We ran r²SCAN+rVV10 on In$_{2}$Ba$_{4}$Te$_{2}$S$_{5}$ (P4/mbm) and found that its rms displacement at 298 K (Ba, c) is 0.106 Å, its rms displacement at 298 K (Ba, perpendicular to c) is 0.107 Å, its rms displacement at 298 K (In, c) is 0.089 Å, its rms displacement at 298 K (In, perpendicular to c) is 0.112 Å, its rms displacement at 298 K (Te, c) is 0.110 Å and its rms displacement at 298 K (Te, perpendicular to c) is 0.112 Å.